At the DFT (r2SCAN) level, hexagonal Zr3NiIrPdAl3 (space group No. 174) shows an Al-site Vzz of 0.93 ×10²¹ V/m², a ηQ(Al) of 0.61, a modulus of the aluminum nuclear quadrupole coupling e²Qq/h of 3.29 MHz and a highest-frequency Al NQR line of 0.929 MHz.